First-principles data

Calculations on Nb₄Si₄BiSb₃ (No. 107) with PET-OMat-S (machine-learned potential) yield a unit cell volume of 453.8 Å³, a number of atoms in the cell of 24 and a volume per atom of 18.91 Å³. Calculations on Pb2AlTaO6 (P4/mmm) with HSE06 yield a unit-cell volume (10 atoms) of 121.9 Å³. With r²SCAN, we obtain for RuMg₂O₄ (No. 91) a volume of the unit cell of 303.0 Å³ and a number of atoms in the cell of 28. Calculations on BiSb (bismuth antimonide) (No. 216) with LDA yield a volume of the conventional unit cell of 339.9 Å³ and a number of formula units Z of 4. Calculations on IrTiSi (No. 62) with HSE12 yield a cell volume (Z = 4) of 170.6 Å³. With SevenNet-0 (machine-learned potential), we obtain for PbHgLi₂O₄ (No. 121) (remark: doubtful: it relaxed to a cell whose proportions differ from the given one's by over 8%) a cell volume V of 230.4 Å³ and a number of atoms in the cell of 16. Calculations on SnCsClI₂ (No. 123) with PBE yield a unit cell volume (5 atoms) of 225.0 Å³. Calculations on SnSr₄As₄ (No. 218) with r²SCAN+rVV10 yield a unit-cell volume of 2203 Å³ and a number of formula units Z of 8. Calculations on BiNbO4 (Cmmm) with r²SCAN yield a unit cell volume of 169.5 Å³ and a number of formula units Z of 2. With r²SCAN+rVV10, we obtain for GdNaRb₂Cl₆ (No. 225) a cell volume of 1190 Å³ and a number of formula units Z of 4. Calculations on dhcp Al (P63/mmc) with PET-OMat-S (machine-learned potential) yield a conventional cell volume (4 atoms) of 65.78 Å³. Calculations on InGa4P3As2 (Imm2) with r²SCAN yield a unit cell volume of 445.4 Å³ and a number of atoms in the cell of 20. Calculations on FeAl2 (Fmmm) with HISS yield a unit-cell volume of 375.0 Å³, a number of formula units Z of 8 and a volume per atom of 15.62 Å³. With SevenNet-0 (machine-learned potential), we obtain for Sc3RhPd2Ga3 (P-62m) a volume of the unit cell of 155.2 Å³ and a number of atoms in the cell of 9. Calculations on CoPd3B2 (Fmm2) with MACE-MPA-0 (machine-learned potential) yield a volume of the conventional unit cell (Z = 4) of 270.1 Å³ and a volume per atom of 11.25 Å³. With optB88-vdW, we obtain for AlGaN₂ (No. 160) a unit-cell volume (hexagonal axes) of 135.0 Å³ and a number of atoms in the cell of 12.